First-principles data

Task: estimate the r2SCAN result for Sr$_5$Si$_3$ (strontium silicide) [I4/mcm].
Answer: conventional cell volume 1033 Å³, number of atoms in the cell 32 and volume per atom 32.28 Å³

Task: estimate the r2SCAN result for Ag$_2$ZnCl$_4$ (silver zinc chloride) [I$\bar{4}$].
Answer: cell volume V (14 atoms) 357.9 Å³

Q: What does r2SCAN give for Y$_4$AlS$_3$ (yttrium aluminum sulfide) [Pm$\bar{3}$m]?
A: The volume of the unit cell is 180.9 Å³, the number of formula units Z is 1 and the volume per atom is 22.61 Å³.

Q: What does rev-vdW-DF2 give for RbCuZrSe$_3$ (rubidium copper zirconium selenide) [Cmcm]?
A: The unit cell volume (24 atoms) is 599.3 Å³ and the volume per atom is 24.97 Å³.

Q: What does HSEsol give for intermetallic MnFe$_4$Ni$_3$ [Pmm2] (remark: doubtful: the cell isn't fully relaxed)?
A: The unit cell volume (Z = 1) is 95.11 Å³ and the volume per atom is 11.89 Å³.

Task: estimate the r2SCAN+rVV10 result for SrSbSeIF [P4/nmm].
Answer: unit cell volume 284.7 Å³ and number of formula units Z 2

Task: estimate the PBEsol result for BaAl$_2$RuO$_6$ (barium aluminum ruthenium oxide) [P2$_1$/m].
Answer: unit cell volume (20 atoms) 284.6 Å³

Q: What does r2SCAN+rVV10 give for Hf$_4$NbTe$_4$ (hafnium niobium telluride) [I4/m]?
A: The unit cell volume is 423.9 Å³, the number of atoms in the cell is 18 and the volume per atom is 23.55 Å³.